DFT results

Calculations on AlC3NH8Cl2 in P-1, No. 2 with r²SCAN+rVV10 yield a stiffness coefficient c44 of 6.0 GPa, a stiffness coefficient c55 of 3.7 GPa, a stiffness coefficient c66 of 7.0 GPa, a stiffness coefficient c14 of -0.7 GPa, a stiffness coefficient c15 of 0.7 GPa and a stiffness coefficient c16 of 1.6 GPa.

With r²SCAN+rVV10, we obtain for C12H12CdCl2N2 in C2/c, No. 15 a stiffness coefficient c44 of 3.1 GPa, a stiffness coefficient c55 of 12.3 GPa, a stiffness coefficient c66 of 3.9 GPa, a stiffness coefficient c15 of 7.0 GPa, a stiffness coefficient c25 of -1.0 GPa and a stiffness coefficient c35 of 0.7 GPa.

With r2SCAN, we obtain for Ta2Nb6W in P-1, No. 2 a stiffness coefficient c11 of 234 GPa, a stiffness coefficient c12 of 173 GPa, a stiffness coefficient c13 of 167 GPa, a stiffness coefficient c22 of 252 GPa, a stiffness coefficient c23 of 162 GPa and a stiffness coefficient c33 of 249 GPa.

With r2SCAN, we obtain for Ta4WRh in P4/mmm, No. 123 a stiffness coefficient c11 of 326 GPa, a stiffness coefficient c12 of 231 GPa, a stiffness coefficient c13 of 181 GPa, a stiffness coefficient c33 of 326 GPa, a stiffness coefficient c44 of 85.6 GPa and a stiffness coefficient c66 of 80.1 GPa.

With r2SCAN, we obtain for Aurivillius-phase CBTi in Cmc21, No. 36 a stiffness coefficient c11 of 134 GPa, a stiffness coefficient c12 of 78.9 GPa, a stiffness coefficient c13 of 52.3 GPa, a stiffness coefficient c22 of 223 GPa, a stiffness coefficient c23 of 25.9 GPa and a stiffness coefficient c33 of 175 GPa.

With r²SCAN+rVV10, we obtain for C11H14ClNO2 in P21 a stiffness coefficient c11 of 19.0 GPa, a stiffness coefficient c12 of 6.5 GPa, a stiffness coefficient c13 of 10.1 GPa, a stiffness coefficient c22 of 27.0 GPa, a stiffness coefficient c23 of 7.9 GPa and a stiffness coefficient c33 of 16.8 GPa.

With r2SCAN, we obtain for Sr2Ni2GeN in Immm, No. 71 a stiffness coefficient c11 of 161 GPa, a stiffness coefficient c12 of 77.5 GPa, a stiffness coefficient c13 of 34.5 GPa, a stiffness coefficient c22 of 210 GPa, a stiffness coefficient c23 of 26.5 GPa and a stiffness coefficient c33 of 105 GPa.

Calculations on CeNi2B2C in I4/mmm with r2SCAN yield a stiffness coefficient c11 of 266 GPa, a stiffness coefficient c12 of 111 GPa, a stiffness coefficient c13 of 160 GPa, a stiffness coefficient c33 of 239 GPa, a stiffness coefficient c44 of 68.0 GPa and a stiffness coefficient c66 of 117 GPa.

Calculations on MnCoRhGe in F-43m, No. 216 with r2SCAN yield a stiffness coefficient c11 of 266 GPa, a stiffness coefficient c12 of 164 GPa and a stiffness coefficient c44 of 110 GPa.

Calculations on Ba2CuAg in R3m, No. 160 with r²SCAN+rVV10 yield a stiffness coefficient c11 of 40.9 GPa, a stiffness coefficient c12 of 17.4 GPa, a stiffness coefficient c13 of 8.8 GPa, a stiffness coefficient c33 of 23.8 GPa, a stiffness coefficient c44 of 4.3 GPa and a stiffness coefficient c14 of 1.8 GPa.

Calculations on La2NiPN in P21/m, No. 11 with r2SCAN yield a stiffness coefficient c11 of 125 GPa, a stiffness coefficient c12 of 68.9 GPa, a stiffness coefficient c13 of 66.9 GPa, a stiffness coefficient c22 of 187 GPa, a stiffness coefficient c23 of 85.0 GPa and a stiffness coefficient c33 of 159 GPa.

Calculations on Ta2VMo3 in P4/mmm, No. 123 with r2SCAN yield a stiffness coefficient c11 of 387 GPa, a stiffness coefficient c12 of 161 GPa, a stiffness coefficient c13 of 162 GPa, a stiffness coefficient c33 of 395 GPa, a stiffness coefficient c44 of 44.2 GPa and a stiffness coefficient c66 of 50.9 GPa.

With r2SCAN, we obtain for BeGeAsP in I212121, No. 24 a stiffness coefficient c44 of 77.0 GPa, a stiffness coefficient c55 of 77.2 GPa and a stiffness coefficient c66 of 78.5 GPa.

Calculations on Ca4PBr5 in C2/m, No. 12 with r²SCAN+rVV10 yield a stiffness coefficient c11 of 67.5 GPa, a stiffness coefficient c12 of 10.6 GPa, a stiffness coefficient c13 of 9.4 GPa, a stiffness coefficient c22 of 60.4 GPa, a stiffness coefficient c23 of 17.4 GPa and a stiffness coefficient c33 of 41.7 GPa.

Calculations on C6H22Cl4N2Sn in P-1 with r²SCAN+rVV10 yield a stiffness coefficient c11 of 18.9 GPa, a stiffness coefficient c12 of 12.1 GPa, a stiffness coefficient c13 of 9.6 GPa, a stiffness coefficient c22 of 29.3 GPa, a stiffness coefficient c23 of 10.0 GPa and a stiffness coefficient c33 of 22.6 GPa.

Calculations on Sc3GaO in Cmcm, No. 63 with r2SCAN yield a stiffness coefficient c11 of 200 GPa, a stiffness coefficient c12 of 60.2 GPa, a stiffness coefficient c13 of 62.9 GPa, a stiffness coefficient c22 of 173 GPa, a stiffness coefficient c23 of 67.8 GPa and a stiffness coefficient c33 of 218 GPa.

Calculations on La2Co2O3Se2 in I4/mmm with r2SCAN yield a stiffness coefficient c11 of 190 GPa, a stiffness coefficient c12 of 85.6 GPa, a stiffness coefficient c13 of 57.7 GPa, a stiffness coefficient c33 of 92.4 GPa, a stiffness coefficient c44 of 39.5 GPa and a stiffness coefficient c66 of 63.7 GPa.

With r²SCAN+rVV10, we obtain for La3PtSe2 in Immm a stiffness coefficient c44 of 23.8 GPa, a stiffness coefficient c55 of 23.7 GPa and a stiffness coefficient c66 of 24.4 GPa.

Calculations on La2CoAgC in P4/mmm with r2SCAN yield a stiffness coefficient c11 of 161 GPa, a stiffness coefficient c12 of 44.5 GPa, a stiffness coefficient c13 of 31.3 GPa, a stiffness coefficient c33 of 233 GPa, a stiffness coefficient c44 of 24.0 GPa and a stiffness coefficient c66 of 24.4 GPa.

Calculations on Y2NbC2 in C2/c, No. 15 with r2SCAN yield a stiffness coefficient c46 of 2.8 GPa.

With r²SCAN+rVV10, we obtain for La6InBi2Te3 in C2/m, No. 12 a stiffness coefficient c44 of 58.6 GPa, a stiffness coefficient c55 of 23.4 GPa, a stiffness coefficient c66 of 18.8 GPa, a stiffness coefficient c15 of 18.0 GPa, a stiffness coefficient c25 of -9.6 GPa and a stiffness coefficient c35 of -7.0 GPa.

With r2SCAN, we obtain for La5Sn2Ge in Pbam, No. 55 a stiffness coefficient c11 of 61.5 GPa, a stiffness coefficient c12 of 30.0 GPa, a stiffness coefficient c13 of 42.9 GPa, a stiffness coefficient c22 of 80.8 GPa, a stiffness coefficient c23 of 35.9 GPa and a stiffness coefficient c33 of 82.3 GPa.

With r²SCAN+rVV10, we obtain for NaEu(C2O4)(SO3)·3H2O in P-1 a stiffness coefficient c11 of 70.5 GPa, a stiffness coefficient c12 of 15.1 GPa, a stiffness coefficient c13 of 12.0 GPa, a stiffness coefficient c22 of 71.5 GPa, a stiffness coefficient c23 of 32.4 GPa and a stiffness coefficient c33 of 78.8 GPa.

Calculations on SrGe2O5 in P-1, No. 2 with r2SCAN yield a stiffness coefficient c44 of 47.4 GPa, a stiffness coefficient c55 of 67.4 GPa, a stiffness coefficient c66 of 87.5 GPa, a stiffness coefficient c14 of -16.8 GPa, a stiffness coefficient c15 of 32.3 GPa and a stiffness coefficient c16 of -36.2 GPa.

Calculations on BaLa2RuO7 in P21/c, No. 14 with r2SCAN yield a stiffness coefficient c46 of -1.8 GPa.

Calculations on Sc2Ru3Sn in Cmmm with r2SCAN yield a stiffness coefficient c11 of 270 GPa, a stiffness coefficient c12 of 136 GPa, a stiffness coefficient c13 of 110 GPa, a stiffness coefficient c22 of 261 GPa, a stiffness coefficient c23 of 111 GPa and a stiffness coefficient c33 of 287 GPa.

With r²SCAN+rVV10, we obtain for Sr3Si2P4 in C2/c, No. 15 a stiffness coefficient c11 of 106 GPa, a stiffness coefficient c12 of 42.9 GPa, a stiffness coefficient c13 of 20.2 GPa, a stiffness coefficient c22 of 104 GPa, a stiffness coefficient c23 of 17.2 GPa and a stiffness coefficient c33 of 115 GPa.

With r²SCAN+U, we obtain for NH5VSe2O7 in P21/m, No. 11 a stiffness coefficient c44 of 9.6 GPa, a stiffness coefficient c55 of 20.1 GPa, a stiffness coefficient c66 of 25.2 GPa, a stiffness coefficient c15 of -6.6 GPa, a stiffness coefficient c25 of -8.7 GPa and a stiffness coefficient c35 of -5.9 GPa.

Calculations on scandium monosulphide in P63/mmc, No. 194 with r2SCAN yield a stiffness coefficient c11 of 192 GPa, a stiffness coefficient c12 of 60.4 GPa, a stiffness coefficient c13 of 55.7 GPa, a stiffness coefficient c33 of 214 GPa and a stiffness coefficient c44 of 47.8 GPa.

With r2SCAN, we obtain for Ru2ZrSi in Fm-3m a stiffness coefficient c11 of 427 GPa, a stiffness coefficient c12 of 141 GPa and a stiffness coefficient c44 of 96.4 GPa.

Calculations on CuAl3P2Se2 in P-4m2, No. 115 with r2SCAN yield a stiffness coefficient c11 of 146 GPa, a stiffness coefficient c12 of 36.2 GPa, a stiffness coefficient c13 of 62.6 GPa, a stiffness coefficient c33 of 113 GPa, a stiffness coefficient c44 of 49.6 GPa and a stiffness coefficient c66 of 26.3 GPa.

With r²SCAN+rVV10, we obtain for SrAsS3 in P1 a stiffness coefficient c44 of 18.9 GPa, a stiffness coefficient c55 of 8.7 GPa, a stiffness coefficient c66 of 4.5 GPa, a stiffness coefficient c14 of 1.7 GPa, a stiffness coefficient c15 of -0.7 GPa and a stiffness coefficient c16 of -0.1 GPa.